- ZnSc2GeN4 (I-42m): MACE-MPA-0+D3(BJ) (machine-learned potential) cell volume V (16 atoms) 204.0 Å³
- ErIr4B4 (P2/c): DFT-PBE unit cell volume (Z = 2) 230.8 Å³
- Mg<sub>2</sub>Zn<sub>3</sub>Te<sub>2</sub>O<sub>3</sub> (P1): DFT-HSE06 unit cell volume (Z = 1) 174.4 Å³
- Zr3Ni2Ga4 (C2/m): DFT-r2SCAN conventional cell volume 298.6 Å³, number of formula units Z 2
- SrLaScSnO<sub>6</sub> (R3): DFT-PBEsol unit cell volume (hexagonal axes, 30 atoms) 397.4 Å³
- MgScCu (I4mm): DFT-PBEsol unit-cell volume 110.2 Å³, number of atoms in the cell 6
- Mg<sub>6</sub>Pd<sub>2</sub>Zn (P-3m1): DFT-r2SCAN unit cell volume (9 atoms) 159.9 Å³
- Sb<sub>2</sub>AsS<sub>2</sub> (C2/m): DFT-PBE cell volume 513.2 Å³, number of atoms in the cell 20
- CaZn4O5 (I4/mmm): rigid-ion Morse (force field) cell volume V (20 atoms) 205.4 Å³
- Ta<sub>3</sub>S<sub>2</sub> (I4/mmm): rev-vdW-DF2 volume of the conventional unit cell 170.1 Å³, number of atoms in the cell 10, volume per atom 17.01 Å³
- Nd<sub>5</sub>Co<sub>2</sub>O<sub>12</sub> (C2/m): DFT-HSE06 unit cell volume 525.2 Å³, number of atoms in the cell 38
- LaTiO<sub>3</sub> (Imma): DFT-PBEsol unit cell volume 239.6 Å³, number of atoms in the cell 20, volume per atom 11.98 Å³
- Hf<sub>6</sub>ZrTi (P-6m2): DFT-r2SCAN unit cell volume 175.3 Å³, number of formula units Z 1
- BiSbSeTe2 (Cm): PET-MAD-S 1.6 (machine-learned potential) unit-cell volume 669.3 Å³, number of atoms in the cell 20
- MgZnNBr (Pnma): DFT-r2SCAN cell volume (Z = 4) 302.1 Å³
- Ta<sub>2</sub>O<sub>5</sub> (Pmmn): DFT-PBE unit-cell volume 198.4 Å³, number of formula units Z 2